Simulation summary

At the r2SCAN+rVV10 level, ordered Hg$_{0.5}$Zn$_{0.5}$Te (space group R3m) shows an elastic constant C$_{11}$ of 72.9 GPa, an elastic constant C$_{12}$ of 33.5 GPa, an elastic constant C$_{13}$ of 31.6 GPa, an elastic constant C$_{33}$ of 83.6 GPa, an elastic constant C$_{44}$ of 16.0 GPa and an elastic constant C$_{14}$ of -6.9 GPa. At the r²SCAN level, Sr2Pt7O18 (space group P-1) shows an elastic constant C$_{45}$ of 9.8 GPa, an elastic constant C$_{46}$ of -6.9 GPa and an elastic constant C$_{56}$ of 9.9 GPa. According to r2SCAN+rVV10, C$_{24}$H$_{26}$Co (space group P-1) has an elastic constant C$_{11}$ of 17.6 GPa, an elastic constant C$_{12}$ of 7.4 GPa, an elastic constant C$_{13}$ of 6.5 GPa, an elastic constant C$_{22}$ of 15.7 GPa, an elastic constant C$_{23}$ of 4.7 GPa and an elastic constant C$_{33}$ of 21.9 GPa. According to r2SCAN+rVV10, ordered SnSe$_{0.75}$S$_{0.25}$ (space group Pm) has an elastic constant C$_{44}$ of 20.7 GPa, an elastic constant C$_{55}$ of 22.0 GPa, an elastic constant C$_{66}$ of 35.9 GPa, an elastic constant C$_{15}$ of 0.8 GPa, an elastic constant C$_{25}$ of 0.4 GPa and an elastic constant C$_{35}$ of 0.5 GPa. At the r²SCAN level, Al2BiSbO8 (space group Cmmm) shows an elastic constant C$_{11}$ of 541 GPa, an elastic constant C$_{12}$ of 16.8 GPa, an elastic constant C$_{13}$ of 88.8 GPa, an elastic constant C$_{22}$ of 363 GPa, an elastic constant C$_{23}$ of 183 GPa and an elastic constant C$_{33}$ of 439 GPa. At the r²SCAN level, CuNi$_{3}$Se$_{4}$ (copper nickel selenide) (space group P-4m2) shows an elastic constant C$_{11}$ of 92.3 GPa, an elastic constant C$_{12}$ of 71.7 GPa, an elastic constant C$_{13}$ of 71.1 GPa, an elastic constant C$_{33}$ of 90.9 GPa, an elastic constant C$_{44}$ of 21.8 GPa and an elastic constant C$_{66}$ of 10.3 GPa. According to r²SCAN, the Cu-Au-Zn compound Cu$_{5}$Au$_{2}$Zn$_{4}$ (space group C2/m) has an elastic constant C$_{44}$ of 68.3 GPa, an elastic constant C$_{55}$ of 26.0 GPa, an elastic constant C$_{66}$ of 60.1 GPa, an elastic constant C$_{15}$ of -13.0 GPa, an elastic constant C$_{25}$ of -0.8 GPa and an elastic constant C$_{35}$ of 18.7 GPa. According to r²SCAN, Gd$_{3}$Bi$_{2}$O$_{8}$ (gadolinium bismuth oxide) (space group Cm) has an elastic constant C$_{46}$ of -25.7 GPa. At the r2SCAN+rVV10 level, Ba2CaAs2 (space group P21/c) shows an elastic constant C$_{46}$ of 1.3 GPa. According to r²SCAN, the La-Zn-Ga compound LaZn$_{11}$Ga (space group C2/m) has an elastic constant C$_{11}$ of 122 GPa, an elastic constant C$_{12}$ of 58.2 GPa, an elastic constant C$_{13}$ of 60.3 GPa, an elastic constant C$_{22}$ of 152 GPa, an elastic constant C$_{23}$ of 54.4 GPa and an elastic constant C$_{33}$ of 158 GPa. At the r²SCAN level, Er(SeO$_{3}$)F (space group P2$_{1}$/c) shows an elastic constant C$_{46}$ of -4.0 GPa. At the r²SCAN level, BaSr$_{7}$Ti$_{8}$O$_{24}$ (barium strontium titanium oxide) (space group Pm-3m) shows an elastic constant C$_{11}$ of 346 GPa, an elastic constant C$_{12}$ of 109 GPa and an elastic constant C$_{44}$ of 122 GPa. According to r2SCAN+rVV10, NbBS (space group R-3m) has an elastic constant C$_{11}$ of 317 GPa, an elastic constant C$_{12}$ of 70.2 GPa, an elastic constant C$_{13}$ of 18.0 GPa, an elastic constant C$_{33}$ of 77.5 GPa, an elastic constant C$_{44}$ of 17.2 GPa and an elastic constant C$_{14}$ of 1.4 GPa. According to r²SCAN, Sr(PF$_{6}$)F (space group P-1) has an elastic constant C$_{44}$ of 23.7 GPa, an elastic constant C$_{55}$ of 8.8 GPa, an elastic constant C$_{66}$ of 15.1 GPa, an elastic constant C$_{14}$ of 2.9 GPa, an elastic constant C$_{15}$ of 2.6 GPa and an elastic constant C$_{16}$ of 3.8 GPa. At the r²SCAN level, the Pu-Ni compound PuNi$_{4}$ (space group C2/m) shows an elastic constant C$_{46}$ of 9.7 GPa. At the r²SCAN level, Lu$_{2}$BiO$_{2}$ (lutetium bismuth oxide) (space group I4/mmm) shows an elastic constant C$_{11}$ of 155 GPa, an elastic constant C$_{12}$ of 82.2 GPa, an elastic constant C$_{13}$ of 35.1 GPa, an elastic constant C$_{33}$ of 129 GPa, an elastic constant C$_{44}$ of 21.9 GPa and an elastic constant C$_{66}$ of 67.0 GPa. According to r2SCAN+rVV10, SrLa$_{5}$Sb$_{6}$ (strontium lanthanum antimonide) (space group C2/m) has an elastic constant C$_{44}$ of 40.1 GPa, an elastic constant C$_{55}$ of 39.9 GPa, an elastic constant C$_{66}$ of 27.3 GPa, an elastic constant C$_{15}$ of -18.1 GPa, an elastic constant C$_{25}$ of 18.3 GPa and an elastic constant C$_{35}$ of -0.1 GPa. According to r²SCAN, HfPd5Al4 (space group P4/mmm) has an elastic constant C$_{11}$ of 193 GPa, an elastic constant C$_{12}$ of 153 GPa, an elastic constant C$_{13}$ of 148 GPa, an elastic constant C$_{33}$ of 225 GPa, an elastic constant C$_{44}$ of 87.7 GPa and an elastic constant C$_{66}$ of 80.6 GPa. At the r2SCAN+rVV10 level, C7H3BrFNO3 (space group P21) shows an elastic constant C$_{46}$ of -1.1 GPa. At the r2SCAN+U level, MgMn3TiO8 (space group Cm) shows an elastic constant C$_{46}$ of 13.4 GPa. According to r²SCAN, Mg$_{6}$HfO$_{8}$ (magnesium hafnium oxide) (space group Fm-3m) has an elastic constant C$_{11}$ of 233 GPa, an elastic constant C$_{12}$ of 90.3 GPa and an elastic constant C$_{44}$ of 125 GPa. According to r²SCAN, ZrTiC (zirconium titanium carbide) (space group Pmmn) has an elastic constant C$_{11}$ of 315 GPa, an elastic constant C$_{12}$ of 81.8 GPa, an elastic constant C$_{13}$ of 67.0 GPa, an elastic constant C$_{22}$ of 330 GPa, an elastic constant C$_{23}$ of 88.1 GPa and an elastic constant C$_{33}$ of 165 GPa. According to r2SCAN+rVV10, C$_{11}$H$_{10}$F$_{2}$O$_{2}$ (space group P-1) has an elastic constant C$_{24}$ of -2.1 GPa, an elastic constant C$_{25}$ of 5.2 GPa, an elastic constant C$_{26}$ of -4.8 GPa, an elastic constant C$_{34}$ of -1.6 GPa, an elastic constant C$_{35}$ of 3.0 GPa and an elastic constant C$_{36}$ of -2.7 GPa. According to r²SCAN, the Sc-Pd-In compound Sc$_{4}$Pd$_{2}$In$_{5}$ (space group P2/m) has an elastic constant C$_{46}$ of 0.5 GPa. According to r2SCAN+rVV10, CsNaHgS$_{2}$ (cesium sodium mercury sulfide) (space group Cmme) has an elastic constant C$_{44}$ of 11.3 GPa, an elastic constant C$_{55}$ of 12.8 GPa and an elastic constant C$_{66}$ of 6.8 GPa. At the r2SCAN+rVV10 level, KAsSe$_{2}$ (space group Cc) shows an elastic constant C$_{11}$ of 26.9 GPa, an elastic constant C$_{12}$ of 10.0 GPa, an elastic constant C$_{13}$ of 7.3 GPa, an elastic constant C$_{22}$ of 22.1 GPa, an elastic constant C$_{23}$ of 4.9 GPa and an elastic constant C$_{33}$ of 46.4 GPa. At the r²SCAN level, NaLa2IrO6 (space group P21/c) shows an elastic constant C$_{46}$ of -1.3 GPa. According to r²SCAN, YBi(AsO$_{4}$)$_{2}$ (space group I-4m2) has an elastic constant C$_{11}$ of 226 GPa, an elastic constant C$_{12}$ of 40.9 GPa, an elastic constant C$_{13}$ of 91.5 GPa, an elastic constant C$_{33}$ of 309 GPa, an elastic constant C$_{44}$ of 50.9 GPa and an elastic constant C$_{66}$ of 13.5 GPa. According to r²SCAN, Fe5Rh3 (space group Im-3m) has an elastic constant C$_{11}$ of 318 GPa, an elastic constant C$_{12}$ of 155 GPa and an elastic constant C$_{44}$ of 124 GPa. At the r²SCAN level, the Fe-Co compound Fe$_{7}$Co (space group P2/m) shows an elastic constant C$_{44}$ of 90.4 GPa, an elastic constant C$_{55}$ of 66.0 GPa, an elastic constant C$_{66}$ of 60.6 GPa, an elastic constant C$_{15}$ of 3.2 GPa, an elastic constant C$_{25}$ of -27.6 GPa and an elastic constant C$_{35}$ of 23.2 GPa. At the r²SCAN level, the Pt-Al compound Pt$_{5}$Al (space group Cmmm) shows an elastic constant C$_{11}$ of 322 GPa, an elastic constant C$_{12}$ of 218 GPa, an elastic constant C$_{13}$ of 223 GPa, an elastic constant C$_{22}$ of 334 GPa, an elastic constant C$_{23}$ of 204 GPa and an elastic constant C$_{33}$ of 332 GPa. According to r²SCAN, LaFe$_{3}$Si$_{2}$ (lanthanum iron silicide) (space group P6$_{3}$/mmc) has an elastic constant C$_{11}$ of 225 GPa, an elastic constant C$_{12}$ of 102 GPa, an elastic constant C$_{13}$ of 52.7 GPa, an elastic constant C$_{33}$ of 178 GPa and an elastic constant C$_{44}$ of 72.2 GPa.